DFT results

r2SCAN+rVV10 gives Cd<sub>3</sub>BeS<sub>4</sub> (Pmn2<sub>1</sub>) a cell volume V (16 atoms) of 348.6 Å³.

mBEEF gives CaHfN<sub>2</sub> (P4/nmm) a cell volume V of 124.8 Å³ and a number of atoms in the cell of 8.